Computed values

We ran GGA-PBEsol on Zr₂TiGeO₈ (Cmmm, no. 65) and found that its volume of the conventional unit cell (24 atoms) is 271.5 Å³ and its volume per atom is 11.31 Å³.

We ran GGA-PBEsol on rock-salt YAs (Fm-3m) and found that its unit-cell volume is 189.7 Å³, its number of atoms in the cell is 8 and its volume per atom is 23.71 Å³.

We ran r²SCAN on Sn2SSe (Pmm2) and found that its unit-cell volume (4 atoms) is 106.4 Å³.

When AuCu₄Sn (F4̄3m, no. 216) is calculated with GGA-PBEsol, the unit cell volume (24 atoms) is 333.9 Å³ and the volume per atom is 13.91 Å³.

We ran GGA-PBEsol on T′-La₂CuO₄ (I4/mmm, no. 139) and found that its conventional cell volume (14 atoms) is 196.1 Å³.

When BaIrCu (C2/m) is calculated with r²SCAN, the unit-cell volume is 294.2 Å³ and the number of atoms in the cell is 12.

When Al₃NP₂ (Pm, no. 6) is calculated with r²SCAN, the conventional cell volume (Z = 2) is 197.5 Å³.

When LaAlSiS₅ (P2₁/c, no. 14) is calculated with r2SCAN+rVV10, the unit cell volume (32 atoms) is 679.0 Å³.

We ran GGA-PBEsol on MnAg₂ (Pnma, no. 62) and found that its volume of the unit cell is 189.7 Å³ and its number of atoms in the cell is 12.

When Zn2Al3 (Immm) is calculated with GGA-PBEsol, the volume of the conventional unit cell (10 atoms) is 155.3 Å³ and the volume per atom is 15.53 Å³.

We ran r²SCAN on TaRh₂Al (P4/mmm, no. 123) and found that its volume of the conventional unit cell (4 atoms) is 57.58 Å³.

When fcc Sr is calculated with SevenNet-l3i5 (machine-learned potential), the unit cell volume is 219.1 Å³, the number of atoms in the cell is 4 and the volume per atom is 54.79 Å³.

When C15 KBi₂ is calculated with r2SCAN+rVV10, the volume of the conventional unit cell (24 atoms) is 847.7 Å³.

When PtSnTe (P213) is calculated with r2SCAN+rVV10, the unit cell volume (Z = 4) is 276.6 Å³ and the volume per atom is 23.05 Å³.

When FeCo₄Ga (C2/m, no. 12) is calculated with r²SCAN, the cell volume V is 137.8 Å³ and the number of atoms in the cell is 12.

When Li₂PbF₆ (P3̄1m, no. 162) is calculated with GGA-PBEsol, the unit cell volume is 102.4 Å³ and the number of atoms in the cell is 9.

We ran r²SCAN on MgCu₈ (I4/mmm, no. 139) and found that its unit cell volume (Z = 2) is 216.9 Å³ and its volume per atom is 12.05 Å³.

When Mn₂CoNi (Pm3̄m, no. 221) is calculated with r²SCAN, the volume of the conventional unit cell (Z = 4) is 191.5 Å³.

When TiSO₄ (Fmm2, no. 42) is calculated with r2SCAN+U+rVV10, the unit-cell volume is 5524 Å³ and the number of formula units Z is 48.

When Cu8Sb (I4/mmm) is calculated with r2SCAN+SOC, the conventional cell volume (Z = 2) is 228.5 Å³.

When MgZnSi2P4 (I-4) is calculated with HSE, the unit-cell volume is 319.4 Å³, the number of formula units Z is 2 and the volume per atom is 19.96 Å³.

When B₄P₂AsSb (Pmm2, no. 25) is calculated with PET-OMAD-S (machine-learned potential), the unit-cell volume (8 atoms) is 107.5 Å³.

When Pt4Pd4ZnAg (C2/m) is calculated with PET-MAD-S 1.6 (machine-learned potential), the cell volume V is 302.9 Å³, the number of formula units Z is 2 and the volume per atom is 15.14 Å³.

We ran RPBE on ZrNiGe₂ (Pmn2₁, no. 31) and found that its unit cell volume (Z = 2) is 137.4 Å³ and its volume per atom is 17.18 Å³.